Calculated properties

Rb₃PrAc₂Se₆ [C2/m]; r2SCAN+rVV10; per-atom electron population of the occupied Rb(4p) states: 6.0; DOS-weighted average of E − E_VBM over occupied Rb 4p states: -10.03 eV; per-atom electron population of the occupied Pr(5d) states: 1.7; per-atom electron population of the occupied Ac(6d) states: 1.8; per-atom electron population of the occupied Ac(5f) states: 0.5; DOS-weighted average of E − E_VBM over occupied Ac 5f states: -1.87 eV
C24H22Br6N4O2Pt [P-1]; r2SCAN+rVV10; per-atom electron population of the occupied N(2p) states: 3.5; DOS-weighted average of E − E_VBM over occupied N 2p states: -5.35 eV; per-atom electron population of the occupied H(1s) states: 0.6; DOS-weighted average of E − E_VBM over occupied H 1s states: -6.07 eV; per-atom electron population of the occupied Pt(5d) states: 8.2; DOS-weighted average of E − E_VBM over occupied Pt 5d states: -3.04 eV
C₃H₇N₃O₅ [C2/c]; r2SCAN+rVV10; per-atom electron population of the occupied N(2p) states: 4.0; DOS-weighted average of E − E_VBM over occupied N 2p states: -5.53 eV
C₆H₈Ag₂N₄O₆S [P-1]; r2SCAN+rVV10; per-atom electron population of the occupied N(2p) states: 3.0; DOS-weighted average of E − E_VBM over occupied N 2p states: -5.08 eV; per-atom electron population of the occupied H(1s) states: 0.5; DOS-weighted average of E − E_VBM over occupied H 1s states: -7.12 eV; per-atom electron population of the occupied S(3p) states: 1.2; DOS-weighted average of E − E_VBM over occupied S 3p states: -6.55 eV